DFT results

1. L10 TiIr, uniaxially strained by -0.8% along [001]: HSE density of states within about 0.2 eV of the Fermi level 0.593 states/eV per atom, mean Fermi velocity 5.673 10⁵ m/s, uniaxial stress, positive in tension -1.997 GPa
2. FeCo2Ru5 (Cmmm), constrained to the FeCo2Ni5 lattice: GGA-PBEsol density of states within about 0.2 eV of the Fermi level 0.868 states/eV per atom
3. Nb5Al (Cmmm), (010) surface plane, 6.8 Å thick film: rev-vdW-DF2 density of states within about 0.2 eV of the Fermi level 1.563 states/eV per atom
4. La2PdAl (P4/mmm): PBEsol+SOC density of states within about 0.2 eV of the Fermi level 0.868 states/eV per atom
5. ordered Hf0.5Ti0.5N (P63/mmc), (11-20) surface plane, 4.6 Å thick film: r2SCAN+SOC density of states within about 0.2 eV of the Fermi level 0.555 states/eV per atom
6. In3AuAs4 (I-42m): rev-vdW-DF2 density of states within about 0.2 eV of the Fermi level 0.512 states/eV per atom
7. BaMgAu2Al2 (P-3m1): GGA-PBEsol density of states within about 0.2 eV of the Fermi level 0.464 states/eV per atom, Drude plasma energy (mean over directions) 4.897 eV, Drude plasma energy (in the basal plane) 5.940 eV, resistivity times mean free path, ρλ (mean over directions) 15.65 10⁻¹⁶ Ω m², resistivity times mean free path, ρλ (in the basal plane) 10.69 10⁻¹⁶ Ω m²
8. Co7Cu (Imm2), (100) surface plane, 4.9 Å thick film: r²SCAN density of states within about 0.2 eV of the Fermi level 0.851 states/eV per atom, spin polarisation near the Fermi level -60.89 %, largest spin moment on one atom 2.098 μB
9. hexagonal close-packed aluminium, uniaxially strained by -1.6% along [0001]: GW (G0W0 from PBEsol) (remark: doubtful: the k-mesh, or the interpolation on it, may be too coarse) density of states within about 0.2 eV of the Fermi level 0.402 states/eV per atom
10. SrNbNiAs2 (I-4m2): r2SCAN+rVV10 density of states within about 0.2 eV of the Fermi level 0.737 states/eV per atom
11. YFeGa5 (P4/mmm): r²SCAN density of states within about 0.2 eV of the Fermi level 0.421 states/eV per atom
12. MgHf2Ni4Al (P-3m1), (11-20) surface plane, 10.3 Å thick film: GGA-PBEsol density of states within about 0.2 eV of the Fermi level 0.690 states/eV per atom
13. RhGa (Pm-3m), constrained to the CoGa lattice: r²SCAN density of states within about 0.2 eV of the Fermi level 0.276 states/eV per atom, mean Fermi velocity 5.884 10⁵ m/s
14. HfNbGe2 (Imm2): r²SCAN density of states within about 0.2 eV of the Fermi level 0.759 states/eV per atom, mean Fermi velocity 2.527 10⁵ m/s, Drude plasma energy (mean over directions) 3.052 eV, resistivity times mean free path, ρλ (mean over directions) 21.23 10⁻¹⁶ Ω m²
15. ordered Nb0.5Ta0.5Mo2 (Cmm2): GGA-PBEsol density of states within about 0.2 eV of the Fermi level 0.540 states/eV per atom, shear modulus (Hill average) 103.5 GPa, Young's modulus (Hill average) 273.0 GPa, Poisson's ratio (Hill average) 0.319, longitudinal speed of sound in a polycrystal 5.849 km/s, transverse speed of sound in a polycrystal 3.015 km/s
16. Hf2PdAs4 (P-4m2), +0.75% shear deformation between [110] and [001]: LDA density of states within about 0.2 eV of the Fermi level 0.351 states/eV per atom
17. Mn2CoAl3 (P4/mmm), +1.5% isotropic strain within the (001) plane: GGA-PBEsol density of states within about 0.2 eV of the Fermi level 0.523 states/eV per atom, spin polarisation near the Fermi level -27.65 %, largest spin moment on one atom 2.193 μB, magnetocrystalline anisotropy (positive for an easy axis) 0.119 meV/atom, magnetocrystalline anisotropy per volume (positive for an easy axis) 1.547 MJ/m³, orbital moment of the most magnetic element 0.033 μB
18. MoRh2Al (P4/mmm): vdW-DF-C09 density of states within about 0.2 eV of the Fermi level 0.404 states/eV per atom, mean Fermi velocity 5.052 10⁵ m/s
19. Fe3CoN4 (P-43m), +1% isotropic strain within the (001) plane: AM05 density of states within about 0.2 eV of the Fermi level 0.561 states/eV per atom